Computed values

## monoclinic Bi2In7Sn3 (P2/m)
r2SCAN meta-GGA results
E_form: 0.07 eV per atom

## monoclinic CdCo5In10 (P2/m)
r2SCAN meta-GGA results
density: 8.16 g/cm^3
decomposition energy (negative if stable): 54 meV/atom
E_coh per atom: 3.00 eV per atom
DOS at the Fermi level: 0.23 per eV per atom

## Sr2GaRuO6 (C2/m)
r2SCAN shifted to the HSE06 gap results
refractive index extrapolated to infinite wavelength: 2.35
ε_∞: 5.51
n at 589 nm: 2.54
long-wavelength birefringence: 0.035
optical anisotropy Δn (589 nm): 0.072
direct absorption onset at α = 1 μm⁻¹: 2.79 eV

## NaCa3RuO6 (R-3c)
r2SCAN meta-GGA results
elastic constant C11: 185 GPa
elastic constant C12: 84.6 GPa
elastic constant C13: 64.0 GPa
elastic constant C33: 222 GPa
elastic constant C44: 72.4 GPa
elastic constant C14: 5.1 GPa

## Cu(111) with a TaAs2(10-1) overlayer
r2SCAN+rVV10 results
work of separation: 1.98 J/m²
closest atomic contact across the interface: 2.29 Å
contact potential difference Φ(TaAs2) − Φ(Cu): 0.0314 eV

## HfZrNiRh (F-43m)
r2SCAN meta-GGA results
volume-normalised absorption cross-section of a small spherical particle in water over 400–700 nm: 19 μm²/μm³
volume-normalised absorption cross-section of a small spherical particle in water over 700–1350 nm: 6.0 μm²/μm³

## triclinic K2Zn(H2P2O7)2·2H2O (P-1), O self-interstitial
r2SCAN with HSE06 band edges results
E_ZPL (electron capture, initial charge -1): 3.81 eV
relaxation energy E_rel (electron capture, initial charge -1): 2.49 eV
mean phonon energy of the q → q − 1 electron-capture transition with q = -1: 96 meV
configuration-coordinate crossing-point barrier for electron capture by the -1 charge state: 0.18 eV
luminescence band maximum for radiative capture of an electron by the defect with charge -1: 1.33 eV
PL band width W(300 K) for electron capture by the -1 state: 1.18 eV

## TlSnVBr6 (P312)
r2SCAN with spin–orbit coupling results
orbital moment of V for c-axis magnetisation: -0.042 μ_B
V orbital moment for magnetization along [1 −1 0]: -0.037 μ_B

## orthorhombic AlBa2Sb2 (Ibam)
r2SCAN+rVV10 results
mean imaginary part of the interband dielectric function from 800 to 2500 nm: 7.4

## rhombohedral AcHI2 (R3m)
HSE06 hybrid DFT results
theoretical band gap: 4.37 eV

## orthorhombic Cr2N5Nb2Ta (Imm2), P = 15 GPa
DFT (PBEsol) results
magnetization M: 0.43 μB per atom

## CFN (Pmmn)
DD-r2SCANH results
theoretical band gap: 10.79 eV

## tetragonal Ba3MgO9PbU (P4/nmm)
r2SCAN meta-GGA results
cell volume per atom: 15.2 Å3/atom

## rhombohedral Ca3S8SnSr3 (R-3m), free holes
r2SCAN with spin–orbit coupling results
maximum power factor divided by relaxation time at room temperature: 12 ×10¹⁰ W/(m K² s)
maximum power factor divided by relaxation time at 600 K: 31 ×10¹⁰ W/(m K² s)
maximum power factor divided by relaxation time at 900 K: 40 ×10¹⁰ W/(m K² s)

## monoclinic O5PdSe2 (C2/c), at a temperature of 300 K
r2SCAN+rVV10 results
median mean free path Λ of thermal energy carriers: 25 nm
median phonon group velocity (heat-carrying modes): 2.1 km/s
thermal-conductivity-weighted median phonon lifetime: 11 ps

## orthorhombic rhodium vanadate (RhVO4) (Cmcm), (112) facet, half a plane of O termination above half a plane of O and O
r2SCAN meta-GGA results
out-of-plane displacement of outer oxygen atoms (positive away from the slab centre): 0.03 Å

## Co_Ti at the C49-TiSi2(010)/Si0.5Ge0.5(001) interface, 0.81 × 10¹⁴ atoms per square centimeter
r2SCAN meta-GGA results
remark: another sort of site lies lower; an idealized interface; this method failed its lab check
energy change on moving the dopant from bulk C49-TiSi2 to the interface: -1.56 eV
Δφ_Bn, doped minus clean interface: 0.02 eV

## orthorhombic Al4GaP5 (Imm2), free holes
HSE06 with spin–orbit coupling results
thermoelectric power at 900 K and a carrier density of 1e+18 cm⁻³: 716 μV/K
thermoelectric power at 900 K and a carrier density of 1e+19 cm⁻³: 518 μV/K
thermoelectric power at 900 K and a carrier density of 1e+20 cm⁻³: 322 μV/K
thermoelectric power at 900 K and a carrier density of 1e+21 cm⁻³: 140 μV/K

## monoclinic Mn3NaO12V4 (C2/m)
r2SCAN+U results
NN V–O separation: 1.90 Å
NN Mn–O separation: 1.93 Å
NN Na–O separation: 2.64 Å

## ThOSe(001) on top of BaSnO3(100), lattice match 3
r2SCAN+rVV10 with HSE06 band edges results
valence band offset of ThOSe with respect to BaSnO3: 1.73 eV
conduction band offset of ThOSe with respect to BaSnO3: 0.453 eV

## Ce2UPu3N6 (C2/m)
r2SCAN meta-GGA results
density of states at the Fermi level with spin-orbit coupling: 0.70 per eV per atom

## rhombohedral Al7Au3La (R-3c)
r2SCAN meta-GGA results
average partial charge on lanthanum by Bader partitioning: 1.48 e
average partial charge on gold by Bader partitioning: -3.41 e
average partial charge on aluminum by Bader partitioning: 1.25 e

## β-Al0.75Ga1.25O3/β-AlGaO3 on β-Ga2O3(010)
a dielectric-dependent hybrid with spin–orbit coupling results
conduction band offset of β-AlGaO3 with respect to β-Al0.75Ga1.25O3: 0.318 eV
theoretical band gap of β-Al0.75Ga1.25O3: 5.781 eV
theoretical band gap of β-AlGaO3: 6.116 eV

## monoclinic La5P4Sb (C2/m)
r2SCAN+rVV10 results
elastic constant C11: 118 GPa
elastic constant C12: 56.3 GPa
elastic constant C13: 42.9 GPa
elastic constant C22: 126 GPa
elastic constant C23: 33.2 GPa
elastic constant C33: 139 GPa

## szomolnokite (FeSO4·H2O) (C2/c)
r2SCAN+U results
specific heat at constant volume at 298 K: 0.760 kJ/(kg K)

## triclinic C17H14NOP (P-1)
HSE06 hybrid DFT results
theoretical E_g (direct): 3.68 eV
theoretical fundamental gap including spin–orbit effects: 3.64 eV

## trigonal Br2Cs3H (P-3m1)
r2SCAN+rVV10 results
conduction-band density-of-states effective mass: 0.50 m₀
effective density of states in the conduction band at room temperature: 8.8e+18 cm⁻³
gap to the next-higher conduction band: 0.73 eV
m_h: 21 m₀
effective hole mass for density of states calculations: 19 m₀
300 K effective density of valence-band states N_V: 2.1e+21 cm⁻³

## tetragonal Al2CuNi9 (P4/mmm)
r2SCAN with spin–orbit coupling results
orbital moment of Cu for c-axis magnetisation: 0.008 μ_B
orbital magnetic moment of copper with spins along the a axis: 0.004 μ_B

## Nb2Se3 (P3m1), sheet, 2 layers
rVV10 results
cleavage energy E_cl: 0.51 J/m²

## tetragonal Co5NbTi4 (P4/mmm)
r2SCAN meta-GGA results
reflectivity (450 nm): 53 %
reflectivity (550 nm): 49 %
reflectivity (633 nm): 49 %
reflectivity (650 nm): 49 %

## 4H-silicon carbide, K-for-Si substitution, 2a position (0, 0, 0), optimal growth conditions for forming this defect
r2SCAN with HSE06 band edges results
formation energy for E_F in the middle of the band gap: 9.22 eV

## monoclinic Cl3NbSe (P2/c), Nb vacancy
r2SCAN+rVV10 with HSE06 band edges results
(-/2-) thermodynamic transition level above the valence band edge: 1.61 eV
(-/2-) thermodynamic transition level below the conduction band edge: 0.20 eV